{"formula": "In3TeBr7", "sg": "Cm", "xc": "HSE06", "calculated monolayer energy gap [eV]": 2.81}
{"formula": "Sr4AsNTe", "sg": "Cmcm", "case": "conduction-band electrons", "xc": "r2SCAN with spin–orbit coupling", "remark": "The undoped crystal's own electrons and holes change the coefficient by 10 μV/K or more up to 10¹⁸ per cm³ at 900 K, and the second set's often at heavier doping and lower temperature too. Those values hang on the gap, and on giving electrons and holes the same relaxation time. r2SCAN usually makes a gap too narrow. HSE06 gives these bands a gap of 1.13 eV", "maximum S²σ/τ at 300 K [×10¹⁰ W/(m K² s)]": 2.8, "maximum S²σ/τ at 600 K [×10¹⁰ W/(m K² s)]": 7.5, "maximum S²σ/τ at 900 K [×10¹⁰ W/(m K² s)]": 13}
{"formula": "wurtzite mercury sulfide", "xc": "PBEsol", "magnetic moment [Bohr magnetons per atom]": 0.00}
{"formula": "YSc2InN4", "sg": "Pmmm", "xc": "LDA", "calculated direct gap Eg,dir [eV]": 0.680}
{"formula": "ordered Ga0.4Al0.6P0.4Sb0.6", "sg": "R3m", "case": "at 3 GPa", "xc": "HSE06", "cell volume per atom [A^3/atom]": 24.4}
{"formula": "cobalt triphosphide skutterudite", "case": "B(i)", "xc": "r2SCAN", "volume change on inserting one B atom [Å3]": 3.1, "net cell magnetic moment change ΔM for one added B atom [μB]": 0.00}
{"formula": "Cu2VSe4", "sg": "P-42m", "xc": "r2SCAN+rVV10", "real part of the relative permittivity at 633 nm": 9.9, "imaginary part of the dielectric constant at a wavelength of 633 nm": 7.2}
{"formula": "BaCu2InSe4", "sg": "I-42m", "xc": "r2SCAN+rVV10", "Fermi-level density of states [per eV per atom]": 0.48}
{"formula": "NiTi(PO4)2", "sg": "R3", "xc": "r2SCAN+U and HSE06", "εs": 10.3}
{"formula": "ordered Sc0.25In0.5Al0.25N", "sg": "Cmmm", "case": "at 3 GPa", "xc": "PBEsol", "lowest zone-center optical phonon frequency (negative if imaginary) [cm^-1]": 114.9}
{"formula": "NaCd2AlF8", "sg": "Cmmm", "xc": "r2SCAN", "hole effective mass along c [mₑ]": 1.9, "mh* along b [mₑ]": 26}
{"formula": "LaMoO3", "sg": "R-3c", "xc": "r2SCAN+U", "magnetic moment [Bohr magnetons per atom]": 0.00}